When In2O3 (Ia-3) is measured, the band gap is 2.8 eV (indirect). hybrid DFT (HSE06) predicts that Rh2O3(II)-type In2O3 has a calculated bandgap of 2.50 eV.